First-principles data

SrSi0.5Ge0.5O3 (C2/c), random alloy by r²SCAN -> enthalpy of mixing 2.9 meV/atom, interaction parameter of mixing Ω$_{mix}$ 0.059 eV per shared site, density ρ 4.00 g/cc, V/V$_{Vegard}$ − 1 0.0 %
C15H16FeO2 (P21) by r²SCAN+rVV10 -> E$_{form}$ -0.14 eV/atom